1. Pt5InP (P4/mmm), In and Pt on each other's sites, charge: 0: r2SCAN ΔE for site exchange of a nearby atom pair 2.79 eV
2. Si-Al-Mg-Zr-O-N glass (cation ratio Si:Al:Mg:Zr = 61:15:13:11, N/(N+O) = 0.45): r2SCAN+rVV10 (remark: a learned potential made the glass; this method failed its lab check; its conductivities tend to be low) Allen–Feldman thermal conductivity κAF at T = 100 K 0.452 W/(m K), Allen–Feldman thermal conductivity κAF at T = 150 K 0.685 W/(m K), Allen–Feldman thermal conductivity κAF at T = 200 K 0.857 W/(m K), Allen–Feldman thermal conductivity κAF at T = 250 K 0.983 W/(m K), Allen–Feldman thermal conductivity κAF at T = 400 K 1.20 W/(m K), Allen–Feldman thermal conductivity κAF at T = 500 K 1.28 W/(m K)
3. C10H10Br8N2Sn (P-1, triclinic): r2SCAN+rVV10 shifted to the HSE06 gap refractive index extrapolated to infinite wavelength 1.90, electronic part of the relative permittivity (εel) 3.60, real part of the complex refractive index at 589 nm 1.96, long-wavelength Δn 0.252, Δn at 589 nm 0.281, V-number 17
4. Li4Ba3Sb4 (Immm, orthorhombic): HSE06 with spin–orbit coupling thermoelectric power of the undoped crystal parallel to the a axis at room temperature 87 uV/K, thermoelectric power of the undoped crystal parallel to the a axis at 600 K 98 uV/K, thermoelectric power of the undoped crystal parallel to the a axis at 900 K 98 uV/K, intrinsic Seebeck coefficient along the b axis at room temperature -62 uV/K, intrinsic Seebeck coefficient along the b axis at 600 K -63 uV/K, intrinsic Seebeck coefficient along the b axis at 900 K -74 uV/K
5. TmTa5B12 (Pmmm, orthorhombic): r2SCAN (remark: 4f moments left out) magnetization M 0.0 μ_B/atom
6. MgTl2SeSTe2 (P1, triclinic): MACE-MPA-0 (machine-learned potential) lowest zone-center optical phonon frequency (negative if imaginary) 32.97 1/cm
7. RuOF2 (P2_1/c, monoclinic): r2SCAN B/G ratio 1.98, longitudinal speed of sound 4.39 km/s, transverse sound velocity 2.41 km/s, Debye-averaged speed of sound 2.68 km/s, ΘD 341 K, amorphous limit of the lattice thermal conductivity 0.93 W/(m K)
8. ordered ZrIn0.8Ga0.2 (P4/mmm, tetragonal): r2SCAN unscreened free-electron (Drude) plasma energy 4.49 eV, smallest principal Drude plasma energy ħω_p 2.44 eV, energy of the lowest plasmon mode 14.50 eV, solar absorptivity of the opaque material 46 %, visible light transmittance of a 10 nm film 29 %, bandwidth of hyperbolic dispersion 0.00 eV
9. AuCrS2 (R3m, rhombohedral): r2SCAN me* 0.70 m₀
10. Ni12AlP3 (P4/mmm, tetragonal): LDA D(E) averaged from about 0.4 eV below to about 0.4 eV above EF 0.757 states/eV per atom
11. Na2InNpSe4 (P2/m, monoclinic): r2SCAN+rVV10 selenium 4p occupation number per atom 4.7, barycentre of the filled part of the Se 4p band referenced to the Fermi energy -3.02 eV
12. SrPt2In3 (Cmcm, orthorhombic): r2SCAN Sr 4d partial density of states at the Fermi level per eV per Sr atom 0.31, Pt 5d partial density of states at the Fermi level per eV per Pt atom 0.26, In 5s partial density of states at the Fermi level per eV per In atom 0.048, In 5p partial density of states at the Fermi level per eV per In atom 0.34
13. GaAl2As3 (C222, orthorhombic): DSH calculated energy band gap 2.2 eV
14. MoIr3 (P6_3/mmc, hexagonal): PBEsol with spin–orbit coupling resistivity at room temperature with current parallel to a 16 uOhm cm, resistivity ρc at room temperature 16 uOhm cm
15. KTP-type RbSc(AsO4)F: r2SCAN minimum As–O interatomic distance 1.68 Å, minimum Sc–O interatomic distance 2.02 Å, minimum Sc–F interatomic distance 2.05 Å, minimum Rb–O interatomic distance 2.86 Å
16. La2Sn2O7 pyrochlore, Br substitutional on O (BrO) (next to 4 La), substituted fraction x = 1/28: PBEsol energy of substitution 8.1 eV
17. V4InGaC2 (P-6m2): r2SCAN average volume per atom 13 Å3/atom
18. Ca2CuIn (P4/mmm, tetragonal): r2SCAN (remark: doubtful) ⟨vF⟩ 5.017 10⁵ m/s
19. ordered CdTe0.875Se0.125 (F-43m, cubic), Se on the Cd site (SeCd), Wyckoff position 16e at (0.13, 0.13, 0.13): HSE06 (remark: further charges may be stable) emission FWHM at room temperature for electron capture in charge state +1 0.38 eV
20. BaInGa2 (Pnma, orthorhombic): r2SCAN Ba 5d partial density of states at the Fermi level per eV per Ba atom 0.41, In 5s partial density of states at the Fermi level per eV per In atom 0.036, In 5p partial density of states at the Fermi level per eV per In atom 0.22, Ga 4s partial density of states at the Fermi level per eV per Ga atom 0.026, Ga 4p partial density of states at the Fermi level per eV per Ga atom 0.33
21. Ca2GaRuO6 (P2_1/c, monoclinic): r2SCAN gallium 4s occupation number per atom 0.5, Ga 4s-band center vs. VBM (occupied states) -7.02 eV, gallium 4p occupation number per atom 0.7, Ga 4p-band center vs. VBM (occupied states) -4.78 eV, ruthenium 4d occupation number per atom 5.6, Ru 4d-band center vs. VBM (occupied states) -4.33 eV
22. A-site-ordered perovskite YMn3Al4O12 (211) surface, O termination above YAl (out of YMnAl2), O, O and O, from the bulk band edges: HSE06 surface IP 7.2 eV
23. Bi2O2Te (I4/mmm, tetragonal), (001) plane strained biaxially by +0.8%: r2SCAN average volume per atom 21 Å3/atom
24. Si0.562N0.438:H glass (11 at.% H, ρ = 2.552 g/cm³): r2SCAN+rVV10 (remark: a learned potential made the glass; this method failed its lab check; its conductivities tend to be low) AF thermal conductivity at room temperature 0.953 W/(m K), 300 K thermal diffusivity 0.505 mm²/s
25. MgCdCr4Se8 (F-43m, cubic): r2SCAN magnetization M 0.9 μ_B/atom
26. Ba2AgGe3 (Fmmm, orthorhombic): r2SCAN imaginary part of the interband dielectric function at 3 eV 13, imaginary part of the interband dielectric function at 5 eV 7.0
27. Pna2_1 CdP2(100) with a F-43m CuI(100) overlayer: r2SCAN+rVV10 with HSE06 band edges VBO (CuI relative to CdP2) 0.166 eV, CBO (CuI relative to CdP2) 0.604 eV
28. Ta2NbRh (Ama2, orthorhombic): r2SCAN unscreened free-electron (Drude) plasma energy 3.74 eV, energy of the lowest plasmon mode 10.41 eV, plasmonic FOM (−Re ε/Im ε) at 633 nm 0.10, solar absorptivity of the opaque material 34 %, visible light transmittance of a 10 nm film 10 %, bandwidth of hyperbolic dispersion 0.00 eV
29. Sc3MgAu4 (R-3m, rhombohedral): Eliashberg theory (on r2SCAN's linear response, with PBEsol's spin-orbit correction) r2SCAN electronic specific heat coefficient γ, including any spin-orbit correction 14.00 mJ/(mol K²), r2SCAN superconducting critical temperature from the anisotropic Eliashberg equations with any spin–orbit coupling (SOC) correction applied 1.1 K, dimensionless e-ph coupling constant 0.59, superconducting Tc within the isotropic approximation to Eliashberg theory 1.1 K, clean-limit λL (r2SCAN, SOC-corrected where applicable) 59 nm, clean-limit coherence length (r2SCAN, with any SOC correction) 427 nm
30. Mg2Si2AsP3 (001) surface (C2, monoclinic), half a plane of As termination above Mg, from the bulk band edges: r2SCAN CBM depth below vacuum 3.4 eV
31. CsSbF4 (Pbam), O on F's site, site 4h at 0.16 0.1 0.5: r2SCAN with HSE06 band edges zero-phonon line energy E_ZPL for capture of an electron by the defect with charge 0 3.17 eV, reorganisation energy λ for electron capture by a centre of charge 0 1.55 eV, mean phonon energy Eph for capture of an electron by the 0 charge state 40 meV, Huang–Rhys factor S (lower bound, electron capture, q = 0) 38.7, classical barrier for nonradiative electron capture in the 0 charge state 0.43 eV, luminescence band maximum for radiative capture of an electron by the defect with charge 0 1.62 eV
32. Lu3AuO6 (P-1, triclinic): r2SCAN energy above the convex hull 0.0 meV atom⁻¹, cohesive energy 6.32 eV per atom, ρ 10.56 g/cm^3, formation energy per atom including spin-orbit coupling -2.977 eV per atom